DFT results

r2SCAN run on cubic intermetallic Fe3Ni [Fm-3m] finished: absorption of a small sphere in water (400 to 700 nm) = 16 μm²/μm³, absorption of a small sphere in water (700 to 1350 nm) = 4.2 μm²/μm³
r2SCAN+rVV10 run on Cs2Tl2Te2Se [C2/m] finished: absorption of a small sphere in water (400 to 700 nm) = 19 μm²/μm³, absorption of a small sphere in water (700 to 1350 nm) = 2.2 μm²/μm³